Calculated properties

With HSE12, we obtain for Al2SiS [I-42d] a directional harmonic mean hole mass ⟨1/m_h*⟩⁻¹ of 0.570 m_e.
With r²SCAN, we obtain for Ti6O2N [P-31m] an abs(C_Q) for O of 0.368 MHz, an O NQR frequency ν_NQR (highest line) of 0.110 MHz, a zz component of the N electric-field-gradient tensor in its principal axis system of -0.37 ×10²¹ V/m², a η_Q(N) of 0.00, an abs(C_Q) for N of 0.184 MHz and a N NQR frequency ν_NQR (highest line) of 0.138 MHz.
Calculations on a neutral B vacancy (site 1 of 2) in InAl2B2As5 [P1] (30-atom cell, chemical potentials of the pure elements) with HSE (remark: doubtful: it includes the strain energy of another functional's geometry) yield a formation energy of 2.00 eV.
With r²SCAN, we obtain for tetragonal W5Si3 an elastic shear modulus of 136 GPa, a Young modulus of 353 GPa, a Poisson's ratio ν of 0.30, a crystal density of 14.6 g/cm3, an inverse volume compressibility of 287 GPa and an elastic anisotropy index Aᵁ of 0.12. In experiments on it, the density is 14.56 g/cm³ (W5Si3-type, D8m, X-ray).
Calculations on scheelite-type LiScF4 with r²SCAN yield a linear pressure coefficient of E_g of 35.9 meV/GPa, a theoretical volume deformation potential of the band gap a_V of -3.61 eV, a theoretical volume deformation potential of the minimum direct band gap of -3.24 eV and an inverse volume compressibility of 100 GPa.
With r²SCAN, we obtain for Sc3Fe2Zn [P4/mmm] a volume per atom of 17.6 Å^3/atom.
Calculations on InSe3 [P1] with r²SCAN+rVV10 yield an In 5s orbital occupancy per atom of 1.1, a DOS-weighted average of E − E_VBM over occupied In 5s states of -6.30 eV, an In 5p orbital occupancy per atom of 1.6, a Se 4p orbital occupancy per atom of 4.3 and a DOS-weighted average of E − E_VBM over occupied Se 4p states of -3.22 eV.
With r²SCAN, we obtain for the Hf8N7 (100) surface [Fm-3m] a surface energy of 1.66 J/m^2.
With r²SCAN, we obtain for the 99Ru Mössbauer spectrum of CaRuPtGe2 [I-4m2] a Ru isomer shift relative to Ru metal of -0.57 mm/s, a Ru quadrupole interaction eQV_zz of -0.22 mm/s, a zz component of the Ru electric-field-gradient tensor in its principal axis system of -2.84 ×10²¹ V/m² and a η_Q(Ru) of 0.00.
Calculations on a N-on-S substitution in stannite CuZn2GaS4 with DD-RSH-CAM (remark: further charges may be stable) yield a transition level ε(-1/0) measured from the VBM of 1.87 eV and a transition level ε(-1/0) measured down from the CBM of 1.49 eV.
With r²SCAN+D3(BJ)-ATM, we obtain for Cd5HgO6 [C2/m] a formation enthalpy of -1.11 eV/atom.
With r²SCAN+rVV10, we obtain for the Cu2ZnSiTeSe3 (221) surface [Cm] a surface energy of 0.56 J/m^2.